Computed values

According to PBE, Cs2LiNdF6 in Fm-3m (remark: 4f moments left out) has a magnetic moment per formula unit of 0.00 μB.